First-principles data

When Sc₈O₇ [Fm3̄m] (spin-orbit: if heavy) is calculated with linear response in r2SCAN, the electron-phonon coupling constant λ is 1.48.